At the r2SCAN+U level, Ni3Cr10O18 (P-3, no. 147) shows a shear modulus of 114 GPa, a Young's modulus of 292 GPa, a Poisson ratio of 0.28, a density of 5.45 g/cm³, a hydrostatic bulk modulus of 221 GPa and a universal anisotropy index of 0.07.

According to r2SCAN+rVV10 with HSE06 band edges, hexagonal LaCu2(0001) on wurtz-stannite Cu2CdSiS4(010) (remark: this method failed a lab check: a barrier's change between two metals on one substrate) has an electron barrier of 0.28 eV and a hole barrier of 2.07 eV.

According to r2SCAN, Sc5Hf3 (Pmm2, no. 25) has a bulk modulus of 73 GPa.

According to r2SCAN with the coupling to phonons, Ti2Mo2C3 (C2/m, no. 12) (spin-orbit: if heavy) has a Sommerfeld coefficient γ in r2SCAN, with any correction for spin-orbit coupling of 7.61 mJ/(mol K²).

According to r2SCAN, Mg5Rh4Pd (P4/mmm, no. 123) has a shear modulus of 63.1 GPa, a Young's modulus of 162 GPa, a Poisson ratio of 0.28, a density of 7.12 g/cm³, a hydrostatic bulk modulus of 123 GPa and a universal anisotropy index of 0.25.

According to r2SCAN+SOC, Ni5Ge (Cmme, no. 67) has a magnetic anisotropy constant of 0.26 MJ/m³ and a magnetic anisotropy energy of 0.027 meV per magnetic atom.

At the rVV10 level, ZrSe2Br2 (P-1, no. 2) (remark: without LO-TO splitting) shows a top optical phonon of 297 cm⁻¹.

According to r2SCAN+SOC, YAuSnTe3 (P21/m, no. 11) has a valence spin splitting of 0.00 meV, a valence spin splitting coefficient α of 0.00 eV Å, a conduction spin splitting of 0.00 meV and a conduction spin splitting coefficient α of 0.00 eV Å.

According to r2SCAN+rVV10, K2HgSnSe4 (I-42m, no. 121) has an energy of formation of -0.9 eV per atom.

At the r2SCAN level, In substituting for Ca (site 2 of 3) in SrCa3Hf4O12 (Pm) (1 in 6) shows a substitution energy of 5.3 eV.

At the r2SCAN+rVV10 level, Cs2Te2 (P-62m, no. 189) shows an energy above hull of 47 meV/atom, a cohesive energy of 2.70 eV/atom, a density of 4.13 g/cm³ and a formation energy with spin-orbit coupling of -1.053 eV/atom.

According to r2SCAN+rVV10, cubic InP(100) covered by tetragonal Ba2PbO4(001) has a work of separation of 1.01 J/m², a shortest distance across of 2.14 Å and an interface dipole of -2.35 eV.